Simulation summary

tetragonal Ca$_{2}$ZrIr$_{4}$Ga$_{3}$ (P$\bar{4}$m2), Mössbauer hyperfine parameters of 193Ir by DFT-r2SCAN -> average Mössbauer isomer shift (IS) referenced to iridium metal 0.77 mm/s
monoclinic MnGeBr$_{4}$ (C2/m) by r2SCAN+U+rVV10 -> C44 17.3 GPa, C55 7.7 GPa, C66 6.1 GPa, C15 -0.1 GPa, C25 -0.3 GPa, C35 -5.9 GPa
NiSi$_{3}$/a-HfO$_{2}$ interface by DFT-r2SCAN (remark: a learned potential made the glass) -> vacuum WF of the gate electrode with the dielectric removed 4.77 eV, rigid work of separation 1.72 J m-2
Zr(0001)/NaF(001) (rock salt type) interface by r2SCAN+rVV10 with HSE06 band edges -> electron Schottky barrier 2.04 eV
cubic tin disulfide (Fd$\bar{3}$m) by PET-OMAD-S+D3(BJ) (machine-learned potential) -> volume 21.7 Å³ per atom
CrCo2Ni (P4/mmm) by DFT-r2SCAN -> ⟨V$_{Bader}$⟩(Cr) 9.8 Å^3, ⟨V$_{Bader}$⟩(Co) 11.4 Å^3, ⟨V$_{Bader}$⟩(Ni) 11.8 Å^3
CuTcO4 (Cmcm) by DFT-r2SCAN -> E$_{form}$ -1.29 eV/atom
beta-silicon nitride, pair made of carbon on the nitrogen site and hafnium on the silicon site (CN–HfSi) by DFT-HSE06 (remark: some electrons of C_N–Hf_Si(-2) may be the host's own; some electrons of Hf_Si(-2) may be the host's own) -> E$_{bind}$ for Fermi level at the conduction band minimum (energy released on pairing) -1.65 eV
In3Bi (Immm) by DFT-HSE06 -> theoretical band gap E$_{g}$ 0.00 eV
SrLa2O4 (Pnma) by DFT-r2SCAN -> volume 16.7 Å³ per atom
orthorhombic Ba$_{2}$SrY$_{3}$Ag$_{3}$Ga$_{3}$ (Imm2) by DFT-r2SCAN -> volume 27.4 Å³ per atom
C26H22CuN8O12 (P-1) by DFT-HSE06 -> theoretical E$_{g}$^dir 4.13 eV